CaPd3Si2 [Imm2, no. 44], Ta_{Ca} center (site 2 of 2), 1-in-6 replacement
functional: MACE-MPA-0 (machine-learned potential)
substitution energy: 3.16 eV